Simulation summary

- Fe9Ta2La (space group R-3m): r2SCAN meta-GGA mean Bader basin volume (La) 18.9 Å³, mean Bader basin volume (Ta) 16.1 Å³, mean Bader basin volume (Fe) 13.4 Å³
- Sr(BF4)2 (space group C2/m): r2SCAN meta-GGA mean Bader basin volume (Sr) 16.8 Å³, mean Bader basin volume (B) 1.0 Å³, mean Bader basin volume (F) 13.4 Å³
- K6OS2 (space group P21/c): r2SCAN+rVV10 mean Bader basin volume (K) 24.0 Å³, mean Bader basin volume (O) 19.8 Å³, mean Bader basin volume (S) 47.5 Å³
- MoZnCsF6 (space group Imma): r2SCAN+U mean Bader basin volume (Cs) 38.8 Å³, mean Bader basin volume (Zn) 8.4 Å³, mean Bader basin volume (Mo) 12.9 Å³, mean Bader basin volume (F) 15.1 Å³